Formula  Symmetry  Theory  Remark  Magnetic moment [μB per formula unit]
Ta<sub>3</sub>AlN  Cmcm  r²SCAN  -  0.00
MnZnO2  Pmc21  optB88-vdW  other calculations of this phase find no net moment  4.99
CuFeV<sub>2</sub>O<sub>7</sub>  C2  r²SCAN+U  -  0.00
BaCePt<sub>2</sub>As<sub>2</sub>  P-3m1  r²SCAN  -  0.79
EuAuAs  P6<sub>3</sub>/mmc  r²SCAN  -  7.0
KYO2  R-3m  r²SCAN+rVV10  -  0.00
anhydrous calcium sulfate  I4<sub>1</sub>/a  GGA-PBE  -  0.00
Fe<sub>4</sub>Ir<sub>2</sub>GaSn  P-4m2  PBEsol+SOC  another spin order may be lower  10.25